Computed values

| crystal | space group | theory | result |
|---|---|---|---|
| Ga2Al2AsP3 | Pm | MACE-MPA-0 (machine-learned potential) | cell volume 172.2 Å³; number of formula units Z 1 |
| La2BiTe3 | P-4m2 | r²SCAN+rVV10 | conventional cell volume 193.4 Å³; number of formula units Z 1 |